Calculated properties

At the r²SCAN level, La3Ni4Cu2 (C2/m, monoclinic) shows a V_zz at the Cu nucleus of 7.03 ×10²¹ V/m², an asymmetry parameter η of the Cu EFG tensor of 0.50, an absolute value of eQV_zz/h at the copper nucleus of 37.4 MHz and a position of the highest-frequency peak in the copper NQR spectrum of 19.4 MHz.
According to r²SCAN, K2S2O8 (P-1, triclinic) has a V_zz at the K nucleus of 1.00 ×10²¹ V/m², an asymmetry parameter η of the K EFG tensor of 0.75, an absolute value of eQV_zz/h at the potassium nucleus of 1.46 MHz, a position of the highest-frequency peak in the potassium NQR spectrum of 0.795 MHz, a V_zz at the S nucleus of 7.65 ×10²¹ V/m² and an asymmetry parameter η of the S EFG tensor of 0.07.
According to r²SCAN, TiNb4In (Cmmm) has a V_zz at the Ti nucleus of 2.79 ×10²¹ V/m², an asymmetry parameter η of the Ti EFG tensor of 0.48, an absolute value of eQV_zz/h at the titanium nucleus of 16.7 MHz, a position of the highest-frequency peak in the titanium NQR spectrum of 3.48 MHz, a V_zz at the In nucleus of 6.91 ×10²¹ V/m² and an asymmetry parameter η of the In EFG tensor of 0.19.
At the r²SCAN level, Ti3Nb3Ge2Si (P-62m) shows a V_zz at the Si nucleus of -2.61 ×10²¹ V/m² and an asymmetry parameter η of the Si EFG tensor of 0.00.
According to r2SCAN+rVV10, C20H30F6FeP (C2/m) has a V_zz at the Fe nucleus of -3.50 ×10²¹ V/m², an asymmetry parameter η of the Fe EFG tensor of 0.62, a V_zz at the P nucleus of -0.46 ×10²¹ V/m² and an asymmetry parameter η of the P EFG tensor of 0.32.
According to r²SCAN, RbAlO2 (Fd-3m, cubic) has a V_zz at the Rb nucleus of 0.00 ×10²¹ V/m², a V_zz at the Al nucleus of 0.00 ×10²¹ V/m², a V_zz at the O nucleus of 2.63 ×10²¹ V/m², an asymmetry parameter η of the O EFG tensor of 0.00, an absolute value of eQV_zz/h at the oxygen nucleus of 1.63 MHz and a position of the highest-frequency peak in the oxygen NQR spectrum of 0.488 MHz.
At the r²SCAN level, Y3MgAg3In2 (Amm2) shows a V_zz at the Mg nucleus of 0.21 ×10²¹ V/m², an asymmetry parameter η of the Mg EFG tensor of 0.54, an absolute value of eQV_zz/h at the magnesium nucleus of 0.994 MHz, a position of the highest-frequency peak in the magnesium NQR spectrum of 0.284 MHz, a V_zz at the In nucleus of -7.22 ×10²¹ V/m² and an asymmetry parameter η of the In EFG tensor of 0.13.
At the r2SCAN+rVV10 level, C12H16ClN (P21, monoclinic) shows a V_zz at the N nucleus of 3.15 ×10²¹ V/m², an asymmetry parameter η of the N EFG tensor of 0.78, an absolute value of eQV_zz/h at the nitrogen nucleus of 1.56 MHz, a position of the highest-frequency peak in the nitrogen NQR spectrum of 1.47 MHz, a V_zz at the Cl nucleus of -2.73 ×10²¹ V/m² and an asymmetry parameter η of the Cl EFG tensor of 0.42.